According to DFT (PBEsol), CuAuLi8 [I41/a] has a unit cell volume (Z = 4) of 623.0 Å³.
At the MACE-MPA-0 (machine-learned potential) level, HgZn3Te4 [Cm, monoclinic] shows a unit cell volume of 504.3 Å³, a number of atoms in the cell of 16 and a volume per atom of 31.52 Å³.
According to DFT (r2SCAN), Ba3RuO6 [R-3] has a volume of the unit cell (hexagonal axes) of 1089 Å³ and a number of formula units Z of 6.
According to DFT (LDA), CaBi2S3O [Cm, monoclinic] has a volume of the unit cell (14 atoms) of 333.9 Å³.
According to r2SCAN+rVV10, Sn2Ge2Sb5 [P-3m1, trigonal] has a unit cell volume of 2030 Å³, a number of formula units Z of 8 and a volume per atom of 28.20 Å³.
According to r2SCAN+rVV10, Hf2BN [Cmcm, orthorhombic] has a unit cell volume of 195.0 Å³ and a number of atoms in the cell of 16.
At the r2SCAN+rVV10 level, AgCl [P4/nmm, tetragonal] shows a unit cell volume (Z = 2) of 81.44 Å³ and a volume per atom of 20.36 Å³.
According to PBE+U, HoGd4Tl3 [I4/mcm] has a cell volume V (32 atoms) of 958.7 Å³.
According to DFT (PBE), LaRh3B2 [P6/mmm] has a volume of the unit cell (6 atoms) of 82.86 Å³ and a volume per atom of 13.81 Å³.
According to DFT (r2SCAN), YGaMoO6 [P21] has a unit cell volume of 240.7 Å³ and a number of atoms in the cell of 18.
According to r2SCAN+rVV10, Mg2InO2(BO3) [Pbam] has a volume of the conventional unit cell (36 atoms) of 368.6 Å³.
At the PET-OMAD-S+D3(BJ) (machine-learned potential) level, TiSi3C4 [R3m, rhombohedral] shows a cell volume (hexagonal axes) of 258.5 Å³ and a number of formula units Z of 3.
At the TM level, V [Im-3m, cubic] shows a unit cell volume of 26.80 Å³ and a number of atoms in the cell of 2.
According to r2SCAN+rVV10, Heusler Ru2TaGa [Fm-3m, cubic] has a unit cell volume (16 atoms) of 230.7 Å³.
At the DFT (r2SCAN) level, Na4LiI5 [R-3m, rhombohedral] shows a unit-cell volume (hexagonal axes, 30 atoms) of 966.3 Å³.
According to MACE-MPA-0+D3(BJ) (machine-learned potential), KLiNb2O6 [R3] has a conventional cell volume (hexagonal axes) of 380.0 Å³ and a number of formula units Z of 3.